DFT results

Within hybrid DFT (HSE06), Cl on O's site in α-Zn2V2O7 (C2/c) (site 8f at 0.22 0.42 0.11) is found to have a transition level above valence band (+1/0) of 2.05 eV and a transition level below conduction band (+1/0) of 1.98 eV.
Within r2SCANh, CdTiO₃ (Pnma, No. 62) is found to have an electronic permittivity of 5.92, a lowest optical vibration at Γ of -109 cm⁻¹ and a highest vibration at Γ, with the longitudinal shift of 799 cm⁻¹.
NaH₃F₄ (R-3c, No. 167) was studied in DFT (r2SCAN), where its r2SCAN gap without the coupling equals 8.12 eV.
Within DFT (r2SCAN), CaZrO₃ (I4/mcm, No. 140) (remark: has imaginary modes) is found to have an electronic permittivity of 4.27, a refractive index of 2.07, a birefringence of 0.036, a reflectance below the gap of 0.121, an electronic polarisability of 8.20 Å³ per formula unit and a highest polar longitudinal frequency of 807 cm-1. In experiments on CaZrO3 (orthorhombic perovskite, Pnma), the refractive index is 2.06 (at 589 nm, greatest principal value).
Within r2SCAN+D3(BJ), GeS₂ (P4₂/nmc, No. 137) (external pressure of 3 GPa) is found to have a hole mass (harmonic mean over directions) of 1.167 m_e.
Electrons in RbAlF4 (P4/mbm) was studied in HSE06+SOC, where its Seebeck coefficient at 900 K (doping 1e+18 per cm³) equals -546 μV/K, its Seebeck coefficient at 900 K (doping 1e+19 per cm³) equals -349 μV/K and its Seebeck coefficient at 900 K (doping 1e+20 per cm³) equals -164 μV/K.
Within r2SCAN-L, Ba₂SnO₄ (Pbam, No. 55) is found to have a mean electron effective mass of 0.41 m_e.
Within HSE06+SOC, Zr₆O₁₁ (Pmm2, No. 25) is found to have a undoped conductivity over relaxation time (600 K) of 9.6e-05 ×10¹⁸ per Ω m s and a undoped conductivity over relaxation time (900 K) of 0.0059 ×10¹⁸ per Ω m s.
SrCa6Rh (C2/c) was studied in DFT (r2SCAN), where its field gradient Vzz (Sr) equals -0.64 ×10²¹ V/m², its field gradient's asymmetry (Sr) equals 0.94, its quadrupole coupling size (Sr) equals 4.75 MHz, its highest NQR line (Sr) equals 0.732 MHz, its field gradient Vzz (Rh) equals 0.94 ×10²¹ V/m² and its field gradient's asymmetry (Rh) equals 0.82.
Within hybrid DFT (HSE06), a disordered solid solution of GeS₀.₂₀₈Se₁.₇₉₂ (Fdd2, No. 43) is found to have a computed band gap of 2.53 eV.
Within DFT (r2SCAN), TiCu₂P (I4₁/amd, No. 141) is found to have a density of 6.73 g/cm³, an energy above competing phases of 27 meV/atom, a cohesive energy of 4.60 eV/atom and a states at Fermi level of 0.50 per eV per atom.
Within r2SCAN+rVV10, Y₆RuSb₂ (P-62m, No. 189) is found to have a plasma frequency of 1.63 eV, a rms Fermi velocity of 2.34 ×10⁵ m/s, a resistivity times mean free path of 46.7 ×10⁻¹⁶ Ω m², a lowest plasma frequency of 1.43 eV, a highest plasma frequency of 1.97 eV and a resistivity times mean free path along best axis of 32.7 ×10⁻¹⁶ Ω m².
Within MS-B86bl, a substitutional Ti impurity at the Hf site (TiHf) (next to 6 N) in Hf₂Nb₂CN₃ (P4/mmm, No. 123) (1 of 8 replaced) is found to have a density of states within about 0.4 eV of the Fermi level of 0.401 states/eV per atom.
Within DFT (PBEsol), a substitutional Cd impurity at the Al site (CdAl) (site 2 of 2) in InGaAl₂P₄ (I-4, No. 82) (1 of 10 replaced) is found to have a computed widest gap near the Fermi level of 1.489 eV and a computed gap between filled and empty levels of 0.000 eV.
Within DD-RSH-CAM, Mo on V's site in zircon-type ScVO4 (I41/amd) (remark: further charges may be stable) is found to have a transition level above valence band (+1/0) of 4.49 eV and a transition level below conduction band (+1/0) of 1.15 eV.
La₂Pt₆CuB (R-3m, No. 166) was studied in DFT (r2SCAN), where its volume equals 18.3 Å³/atom.
Within r2SCAN+rVV10, RbNaSe (P4/nmm) is found to have an electron density of states mass of 0.26 m_e, an effective density of conduction states at 300 K of 3.4e+18 per cm³, a distance to the next conduction band of 1.23 eV, a hole mass of 2.0 m_e, a hole density of states mass of 3.7 m_e and an effective density of valence states at 300 K of 1.8e+20 per cm³.
Within HISS, ZnGaAlO₄ (I-4, No. 82) is found to have a computed band gap of 5.65 eV.
Within DFT (r2SCAN), Sc₂W₄Si₅ (Ibam, No. 72) is found to have a unscreened plasma energy of free electrons of 2.55 eV, a least unscreened plasma energy over polarisations of 1.93 eV, a lowest plasmon of 20.65 eV, a sunlight absorbed by an opaque piece of 49 %, a daylight through a 10 nm film of 21 % and a width of hyperbolic range of 0.00 eV.
Within r2SCAN+U, NaCd₂PuO₆ (R3, No. 146) is found to have a mean Bader basin volume (Na) of 7.9 Å³, a mean Bader basin volume (Cd) of 15.3 Å³, a mean Bader basin volume (Pu) of 12.9 Å³ and a mean Bader basin volume (O) of 14.4 Å³.
Y₄InTe₂Se (P2/m, No. 10) was studied in r2SCAN+rVV10, where its absorption of a small sphere in water (400 to 700 nm) equals 21 μm²/μm³ and its absorption of a small sphere in water (700 to 1350 nm) equals 9.9 μm²/μm³.
Ti3SiO (Cmcm) was studied in DFT (PBEsol), where its computed band gap equals 0.00 eV.
Within r2SCAN+rVV10, C13H9N3O6S2 (P-1) is found to have an energy above hull of 529 meV/atom, a cohesive energy of 4.85 eV/atom and a density of 1.75 g/cm³.
Within v2-sregTM, TaPd₂In (P4/mmm, No. 123) (keeping the ZrPd₂In lattice) is found to have a density of states within about 0.2 eV of the Fermi level of 0.805 states/eV per atom and a mean Fermi velocity of 2.968 10⁵ m/s.
Zn₂BeO₃ (Imm2, No. 44) was studied in hybrid DFT (HSE06), where its computed band gap equals 3.59 eV.
Within r2SCAN+rVV10, with independent particles, BiSc₃Te₂ (R-3m, No. 166) (gap: HSE06) is found to have a thickness for an optical density of 3 at 193 nm of 52 nm, a film's refractive index n at 193 nm of 1.78 and a film's extinction coefficient k at 193 nm of 2.07.
Within DFT (r2SCAN), Zr₄NiSn (P4/mcc, No. 124) is found to have a states at the Fermi level of 0.89 per eV per atom.
O migration by the vacancy mechanism in LaAlO3 (rhombohedral, charge +2) was studied in RPA+ on r2SCAN's orbitals (remark: not checked against measurements), where its migration barrier (one hop, over the second shortest distance, 2.70 Å) equals 0.79 eV.
Within r2SCAN+rVV10, HgCr₂O₇ (P3₂, No. 145) is found to have a shear modulus of 15.0 GPa, a Young's modulus of 39.9 GPa, a Poisson ratio of 0.33, a density of 5.05 g/cm³, a hydrostatic bulk modulus of 32.9 GPa and a universal anisotropy index of 5.7.
A 2D form of orthorhombic Sb₂Se₃ (Pnma, No. 62) (2 layers thick) was studied in PET-OMAD-S+D3(BJ) (machine-learned potential), where its cleavage energy equals 0.85 J/m2.
a crystalline MgMo/amorphous ZrO₂ stack, with 2 O/nm² at the interface was studied in r2SCAN with HSE06 band edges (remark: a learned potential made the glass; doubtful), where its hole barrier equals 4.281 eV.
Within DFT (r2SCAN), BaTb₂O₄ (Pnma, No. 62) is found to have a strongest infrared line of 243 cm-1, a strongest infrared line's intensity of 1969 km/mol, a total infrared intensity of 5704 km/mol and a highest polar longitudinal frequency of 579 cm-1.